Computed values

Pt3GaSi2 in P21/m
functional: r²SCAN
plasma energy: 4.02 eV
r.m.s. Fermi speed: 6.59 ×10⁵ m/s
ρ0λ product: 21.3 ×10⁻¹⁶ Ω m²
minimum plasma energy ħω_p: 3.34 eV
plasma frequency along the direction where it is highest: 4.78 eV
resistivity–mean free path product along the best axis: 16.3 ×10⁻¹⁶ Ω m²

skutterudite cobalt triantimonide (110) covered by cubic yttrium dihydride (110)
functional: r²SCAN+rVV10 with HSE06 band edges
remark: this method failed a lab check: a barrier's change between two metals on one substrate
n-type barrier height: 0.710 eV
p-type barrier height: 0.0840 eV

RuSe2 in Pnnm
functional: r²SCAN
electron effective mass for density of states calculations: 1.0 m₀
effective density of states in the conduction band at room temperature: 2.7e+19 cm⁻³
energy difference between the first and second conduction bands: 0.47 eV
effective mass (holes): 0.79 m₀
density-of-states mass md* for holes: 1.8 m₀
valence band effective density of states Nv at room temperature: 5.8e+19 cm⁻³

BaLaCuCoO5 in P4mm
functional: r²SCAN+U
ab-plane effective electron mass: 0.66 m₀

Co3PtN in Pm-3m, biaxially strained by +2% in the (001) plane
functional: GGA-PBEsol
remark: without LO-TO splitting
highest optical phonon frequency at Γ: 645 cm^-1

Ba4Fe3S6F4 in Pnma
functional: r²SCAN
average Bader charge of Ba: 1.62 e
average Bader charge of Fe: 1.18 e
average Bader charge of S: -1.10 e
average Bader charge of F: -0.85 e

PbPaVO5 in C2/c
functional: r²SCAN
magnetic polarization J: 0.18 T

AuNbF10 in P-1
functional: r²SCAN+rVV10
first-neighbor distance r(Nb–F): 1.81 Å
first-neighbor distance r(Au–F): 1.87 Å

GaTaBr6 in C2/m
functional: r²SCAN+rVV10
electron effective mass at 2° from [101]: 0.27 m₀
electron effective mass along [010]: 3.8 m₀
electron effective mass at 4° from [10−1]: 4.5 m₀

Be3CoS4 in I-42m, temperature: 300
functional: r²SCAN
four-phonon contribution to the total scattering rate of heat-carrying phonons at room temperature (BTE, r2SCAN): 4.7 %
cutoff MFP giving half of the total lattice thermal conductivity at room temperature by the BTE with the r2SCAN meta-GGA: 215.4 nm

Cd5Te4Se in I-4, (132)-oriented surface
functional: r²SCAN+rVV10
surface energy σ: 0.39 J/m^2

Ti3Zn2Al in P2/m
functional: HSE06
N(E) within ~0.4 eV of EF: 0.587 states/eV per atom

Sr13Al6Si8O in C2/m
functional: r²SCAN
first-neighbor distance r(Sr–O): 2.42 Å
first-neighbor distance r(Al–Si): 2.46 Å
first-neighbor distance r(Sr–Si): 3.25 Å
first-neighbor distance r(Sr–Al): 3.28 Å

Fe3Ni in C2/m
functional: LDA
magnetic moment per atom: 1.41 μB/atom

C14H10N6S4Zn in P21212, H vacancy, site 4c at 0.22 0.22 0.93
functional: r²SCAN+rVV10 with HSE06 band edges
zero-phonon line (ZPL) for electron capture at q = 0: 1.49 eV
lattice reorganization energy λ (e⁻ capture, initial q = 0): 1.19 eV
mean energy of the phonons coupled to electron capture by a center of charge 0: 51 meV
classical electron capture barrier for charge state 0: 0.02 eV

BaCaZnP2 in Cmc2_1, Ca_Ba defect, at the allowed chemical potentials that minimize its formation energy
functional: r²SCAN+rVV10 with HSE06 band edges
defect formation enthalpy with the Fermi energy at midgap: 0.16 eV

IrPtCu2 in R-3m
functional: r²SCAN
density of states at the Fermi level: 0.89 per eV per atom

Hf8Si in I4/mmm, Zr_Hf defect (next to 10 Hf and 2 Si), 1 out of 24
functional: OFR2
remark: doubtful: it includes the strain energy of another functional's geometry
substitution energy E_sub: -0.06 eV

Mn2GeC in P6_3/mmc, double counting: fixed, bands: pbesol, kelvin: 600
functional: PBEsol+DMFT at 600 K with a fixed double counting
magnetic-ion character at the poorer band edge in DMFT, set to 0 if gapless or if a wide band determines the gap: 0.00 %

RbCaSb in P4/nmm
functional: r²SCAN+rVV10
average Bader charge of Rb: 0.74 e
average Bader charge of Ca: 1.36 e
average Bader charge of Sb: -2.10 e

MnVF5 in Immm
functional: r²SCAN+U
energy above the convex hull: 38 meV atom⁻¹
ρ: 3.48 g/cm3

NaBa3RuO6 in R-3c
functional: r²SCAN
B/G: 2.06
longitudinal sound velocity: 5.09 km/s
S-wave velocity VS: 2.77 km/s
average speed of sound: 3.09 km/s
TD: 364 K
κ_min: 0.93 W/mK

URuGa in P-62m
functional: LDA
computed band-gap energy: 0.00 eV
experiment: band gap = 0 eV (ZrNiAl type, a metal, no gap)

Nb2PdSe2S4 in C2/m, hole carriers
functional: r²SCAN+SOC
remark: The undoped crystal's own electrons and holes change the coefficient by 10 μV/K or more up to 10²¹ per cm³ at 300 K, up to 10²¹ at 600 K and up to 10²¹ at 900 K, and the second set's often at heavier doping and lower temperature too. Those values, of which some even have their sign reversed, hang on the overlap, and on giving electrons and holes the same relaxation time. r2SCAN can close a real gap
thermopower at 900 K for a doping level of 1e+18 cm⁻³: -17 uV/K
thermopower at 900 K for a doping level of 1e+19 cm⁻³: -17 uV/K
thermopower at 900 K for a doping level of 1e+20 cm⁻³: -18 uV/K
thermopower at 900 K for a doping level of 1e+21 cm⁻³: -17 uV/K

Zn2MnWN4 in I-42m
functional: r²SCAN
largest spin magnetic moment in an atom-centered sphere: 3.84 Bohr magnetons

tetragonal cadmium germanium arsenide (110) covered by cubic zirconium nitride (100)
functional: r²SCAN+rVV10
minimum atom–atom distance between film and substrate: 2.84 Å
interface dipole potential: -2.34 eV

ZnSiF6 in R-3
functional: r²SCAN
high-frequency dielectric constant ε∞ (r2SCAN): 2.13

Sr5LaMg2Ag4 in I4/mmm
functional: GGA-PBEsol
lowest q = 0 optical phonon frequency ν_opt (minus sign if imaginary): 41.30 cm^-1

Ni6RuPt in P4/mmm
functional: r²SCAN
average volume of nickel atoms by Bader partitioning: 10.5 Å³
average volume of ruthenium atoms by Bader partitioning: 14.2 Å³
average volume of platinum atoms by Bader partitioning: 16.8 Å³

SrIr2Zn9 in I41/amd
functional: r²SCAN
plasma energy: 3.57 eV
r.m.s. Fermi speed: 4.80 ×10⁵ m/s
ρ0λ product: 20.1 ×10⁻¹⁶ Ω m²
minimum plasma energy ħω_p: 3.47 eV
plasma frequency along the direction where it is highest: 3.76 eV
resistivity–mean free path product along the best axis: 18.6 ×10⁻¹⁶ Ω m²

K2(H2O2)(C2O4) in C2/c
functional: r²SCAN
band gap Eg neglecting spin-orbit coupling (r2SCAN): 4.02 eV

Sr2GaAsSe5 in Cmc2_1
functional: r²SCAN+rVV10
energy above the convex hull: 16 meV atom⁻¹
cohesive energy per atom: 3.91 eV atom⁻¹
ρ: 5.15 g/cm3